At the r2SCAN and HSE06 level, hexagonal Ca$_{6}$CoN$_{5}$ (P6$_{3}$/mcm, No. 193) shows a vibrational frequency with the highest IR intensity of 656 cm-1, an integrated intensity of the strongest infrared absorption band of 2548 km/mol, a total infrared absorption intensity of 10065 km/mol and a maximum polar-mode LO frequency ω$_{LO}$ of 714 cm-1.
At the r2SCAN meta-GGA level, monoclinic HfZrTiPd$_{4}$As$_{4}$ (Pm, No. 6) (calculated at 600 K) shows a median free path ℓ of the phonons that carry heat of 24 nm, a median phonon group velocity (heat-carrying modes) of 2.3 km/s and a thermal-conductivity-weighted median phonon lifetime of 8.4 ps.
At the r2SCAN+U level, tetragonal TaVO$_{4}$ (I4$_{1}$md, No. 109) (calculated at 300 K) shows a κ$_{L}$ of 11 W/(m K), a κ$_{L}$ (isotopically pure) of 11 W/(m K), a κ$_{lat}$ (grain size 100 nm) of 6.7 W/(m K), a thermal diffusivity of the lattice of 4.0 mm²/s, an isochoric volumetric heat capacity of 2.81 MJ/(m³ K) and a heat-capacity-weighted anharmonic linewidth (% of frequency) of 1.7.
At the r2SCAN meta-GGA level, CuGa6 (Cmcm) shows an enthalpy of formation of 0.0 eV/atom.
According to r2SCAN+rVV10, a vertical Mo$_{0.75}$W$_{0.25}$Se$_{2}$/ZrSSe heterostructure of monolayers has an interlayer binding energy of 15.70 meV Å⁻², an interlayer separation of 3.474 Å and an interface dipole energy of -0.095 eV.
According to DD-r2SCANH, CS2 (Pbcn) has a theoretical band gap E$_{g}$ of 5.7 eV.
At the PET-OMAD-S (machine-learned potential) level, tetragonal Na$_{2}$InAlS$_{4}$ (I-4, No. 82) shows an enthalpy of formation of -1.0 eV/atom.
According to r2SCAN meta-GGA, hexagonal ZnO (zinc(II) oxide) (P6$_{3}$mc, No. 186) has a powder d$_{eff}$ of 12.5 pm/V, a largest nonlinear optical coefficient d with fundamental and second harmonic polarised in the same direction of 24.1 pm/V and a Miller δ of 0.299 pm/V.
According to v2-sregTM, orthorhombic Ti$_{5}$Ru$_{6}$ (Immm, No. 71) has a N(E) within ~0.4 eV of E$_{F}$ of 0.691 states/eV per atom.
At the HSE06 hybrid DFT level, Ag2Co2NpS6 (C2/m) shows a theoretical band gap E$_{g}$ of 1.1 eV.
At the v2-sregTM level, Hg5Al2 (C2/c) shows a N(E) within ~0.4 eV of E$_{F}$ of 0.356 states/eV per atom.
According to r2SCAN+rVV10, an orthorhombic CaAg(010)/fcc Cu(110) stack, coincidence cell 3 has a work per unit area to separate the interface into two free surfaces of 2.13 J m-2, a shortest interatomic distance across the interface of 2.65 Å and an interfacial contact potential of -1.68 eV.
At the r2SCAN+rVV10 shifted to the HSE06 gap level, triclinic PS$_{5}$Cl (P1, No. 1) shows a refractive index at 589 nm for light polarized at 32° to b of 2.04, a refractive index n at 41° from [100] (λ = 589 nm) of 2.14 and a refractive index at 589 nm at 48° to the c axis of 2.55.
According to HISS, orthorhombic Zn$_{4}$S$_{3}$Se (Pmm2, No. 25) has a theoretical band gap E$_{g}$ of 3.5 eV.
At the r2SCAN+U level, the (100) surface of AlVO3 (P-1) (ending in O over O and AlV, from the bulk band edges) shows an E$_{vac}$ − E$_{VBM}$ of 4.9 eV.
At the r2SCAN meta-GGA level, monoclinic NiAu$_{5}$ (C2/m, No. 12) shows a normalized volume derivative of the magnetic moment, (V/M)(dM/dV) of 3.19.